First-principles data

CaGeZn (P-62m, no. 189), (10-10) face, 6.0 Å thick / r2SCAN / density of states within about 0.2 eV of the Fermi level: 0.696 states/eV per atom
Mo (Im-3m), -1% uniaxial strain along [110] / HSE06 / density of states within about 0.2 eV of the Fermi level: 0.442 states/eV per atom / mean Fermi velocity: 9.702 10⁵ m/s
CuPZr3 (Cmcm, no. 63) / BEEF-vdW / density of states within about 0.2 eV of the Fermi level: 0.946 states/eV per atom
Rh7Al (Fm-3m), -2.25% biaxial strain in the (001) plane, other dimensions held / PBEsol / density of states within about 0.2 eV of the Fermi level: 0.892 states/eV per atom / energy relative to the unstrained cell: 29.05 meV/atom / mean in-plane stress, positive in tension: -15.92 GPa
Ag4Au5Pd (P2/m) / BEEF-vdW / density of states within about 0.2 eV of the Fermi level: 0.302 states/eV per atom
H6Rb3Re (Fm-3m, no. 225) / r2SCAN / density of states within about 0.2 eV of the Fermi level: 0.611 states/eV per atom / spin polarisation near the Fermi level: -100 % / elastic constant C11: 57.82 GPa / elastic constant C12: 9.00 GPa / elastic constant C44: -3.67 GPa / largest spin moment on one atom: 1.926 μB
CIrLaSi (P4/nmm, no. 129) / HSE06 / density of states within about 0.2 eV of the Fermi level: 0.108 states/eV per atom
HfSSe3Te2Zr2 (Cm, no. 8) / LDA / density of states within about 0.2 eV of the Fermi level: 0.163 states/eV per atom
Ru3Ti (I4/mmm, no. 139) / PBEsol / density of states within about 0.2 eV of the Fermi level: 1.245 states/eV per atom / mean Fermi velocity: 3.348 10⁵ m/s / shear modulus (Hill average): 101.3 GPa / Young's modulus (Hill average): 270.5 GPa / elastic constant C11: 342.4 GPa / elastic constant C12: 252.1 GPa
LiSe2Zr (P-3m1, no. 164), -1.5% [0001] uniaxial strain / WC / density of states within about 0.2 eV of the Fermi level: 0.420 states/eV per atom / mean Fermi velocity: 5.039 10⁵ m/s
In2PAs (P-6m2), (11-20) surface, 9.7 Å film / PBEsol+D3(BJ) (remark: doubtful) / density of states within about 0.2 eV of the Fermi level: 0.417 states/eV per atom
Bi3GaHf2 (P-4m2, no. 115) / PBEsol / density of states within about 0.2 eV of the Fermi level: 0.455 states/eV per atom